tetragonal Zr4TaC5 in I4/m
functional: PET-OMAD-S (machine-learned potential)
conventional cell volume (Z = 2): 245.7 Å³

orthorhombic HfPtPb in Cmcm
functional: r2SCAN+rVV10
conventional cell volume: 282.7 Å³
number of formula units Z: 4

tetragonal LaIr2Si in I4_1/amd
functional: DFT-PBE
conventional cell volume (32 atoms): 614.7 Å³

rhombohedral NaLaTe2 in R-3m
functional: r2SCAN+D3(BJ)
conventional cell volume (hexagonal axes, 12 atoms): 407.8 Å³

monoclinic K2LiCrI6 in C2/m
functional: r2SCAN+rVV10
conventional cell volume: 688.8 Å³
number of formula units Z: 2

trigonal MgZnO2 in P3m1
functional: MACE-MPA-0 (machine-learned potential)
conventional cell volume: 147.2 Å³
number of formula units Z: 3
volume per atom: 12.27 Å³

FeCoGeSi in P21
functional: DFT-r2SCAN
conventional cell volume: 92.08 Å³
number of atoms in the cell: 8

monoclinic Ca2O(SO4) in P2_1/c
functional: r2SCANh
conventional cell volume (32 atoms): 417.3 Å³

tetragonal Zn3Ge in I4/mmm
functional: DFT-PBE
conventional cell volume: 131.2 Å³
number of formula units Z: 2
volume per atom: 16.40 Å³

rhombohedral ScInO in R-3m
functional: DFT-r2SCAN
conventional cell volume (hexagonal axes, 18 atoms): 317.3 Å³
volume per atom: 17.63 Å³

triclinic Pt4Te3Br4 in P-1
functional: HSE06+D3
conventional cell volume (Z = 2): 565.8 Å³

rhombohedral Ca2Pd3Sb in R-3m
functional: DFT-PBEsol
conventional cell volume (hexagonal axes): 354.4 Å³
number of formula units Z: 3

L12 Ni3Sn in Pm-3m
functional: DFT-PBEsol
conventional cell volume (4 atoms): 49.76 Å³
volume per atom: 12.44 Å³

orthorhombic V3Ga2Al7 in Fmmm
functional: DFT-r2SCAN
conventional cell volume: 689.3 Å³
number of atoms in the cell: 48

trigonal SrLa2 in P-3m1
functional: DFT-r2SCAN
conventional cell volume: 129.2 Å³
number of formula units Z: 1
volume per atom: 43.07 Å³

cubic Li3AsSe4 in P-43m
functional: DFT-PBEsol
conventional cell volume: 187.9 Å³
number of atoms in the cell: 8